Calculated properties

compound, space group, case, theory, remark, result
SnZnCu2Se2Te2, #5, +2.25% axial strain in the [001] direction, SG4, -, density of electronic states g(E) within roughly 0.2 eV on either side of the Fermi level 0.080 states/eV per atom
Pd4MgSc3, #139, -, r2SCAN, -, Fermi-level DOS projected onto Sc 3d orbitals (per eV per Sc atom) 0.70; Fermi-level DOS projected onto Pd 4d orbitals (per eV per Pd atom) 0.18
PdMn2Hf3, #123, -, WC, -, density of electronic states g(E) within roughly 0.2 eV on either side of the Fermi level 0.541 states/eV per atom
CrZr5, #65, -, PBEsol, doubtful: it relaxed to a cell whose proportions differ from the given one's by over 8%, volume per atom 20.4 Å3/atom
TiCrLaRaO6, #216, -, HSE06, -, calculated energy gap 3.38 eV
Ga4MnO8, #12, -, "r2SCAN, with HSE06's ε∞", -, total (electronic + ionic) dielectric constant 12.0
C18H10S2, #14, -, r2SCAN+rVV10, -, mean net atomic charge of C from Bader analysis -0.06 e; mean net atomic charge of H from Bader analysis 0.06 e; mean net atomic charge of S from Bader analysis 0.26 e
CaMg(AsO4)F, C2/c, interstitial H, r2SCAN with HSE06 band edges, -, "zero-phonon line for hole capture in charge state -1 4.18 eV; lattice relaxation energy for hole capture by the -1 charge state 1.68 eV; mean phonon energy of the q → q + 1 hole-capture transition with q = -1 55 meV; Huang–Rhys factor S (lower bound, hole capture, q = -1) 30.7; classical energy barrier for hole capture by multiphonon emission at charge -1 0.92 eV; emission maximum assuming radiative hole capture by a center of charge -1 2.49 eV"
PaAgKTe3, #63, -, r2SCAN+rVV10, -, energy above the convex hull 0.0 meV atom⁻¹; cohesive energy (E_coh) 4.06 eV atom⁻¹; D_calc 6.39 g/cm3; formation enthalpy with spin-orbit coupling -0.973 eV atom⁻¹
AlGa2IrGd3Ge2, #38, -, r2SCAN, -, Ge 4s PDOS per atom integrated over occupied states 1.3; centre of gravity of the occupied Ge 4s states with respect to the Fermi energy -8.97 eV; Ge 4p PDOS per atom integrated over occupied states 2.9; centre of gravity of the occupied Ge 4p states with respect to the Fermi energy -2.86 eV
TiIn2NiO6, #146, -, r2SCAN+U, -, energy above the convex hull 48 meV atom⁻¹; D_calc 6.34 g/cm3
CsCu5S3, Pmma, -, r2SCAN, -, mean Bader basin volume V_Bader of Cs 35.4 Å³; mean Bader basin volume V_Bader of Cu 12.4 Å³; mean Bader basin volume V_Bader of S 23.6 Å³